Computed values

zinc-blende indium monophosphide, Hf_i diffusion, +2 charge state | HSE06 hybrid DFT | migration barrier in all three dimensions 1.39 eV
Ga2O3, Ga migration by the vacancy mechanism, β-phase, charge -3 | HSE06 hybrid DFT (remark: In 90 sites r2SCAN's value is 1.57 eV, so it may not be converged with the cell's size; r2SCAN's value in the smaller cell, where this and the later corrections are taken, differs from the larger cell's by 0.43 eV; not checked against measurements) | barrier height for a single migration step of 3.04 Å (shortest jump length) 1.13 eV
rutile germanium oxide, H_i diffusion, +1 charge state | RPA+ on r2SCAN's orbitals (remark: this method missed its lab check) | ΔE_m ([0 0 1] direction) 0.79 eV
polar orthorhombic hafnium dioxide, vacancy-assisted diffusion of substitutional tantalum on hafnium sites, -3 charge state | r2SCAN meta-GGA | barrier to migration in the [0 0 1] direction 2.75 eV | highest solute-jump saddle-point energy E_sp 2.38 eV | upper-bound estimate of the (0 1 0) in-plane migration energy barrier 2.85 eV | upper bound on the 3D migration barrier 4.47 eV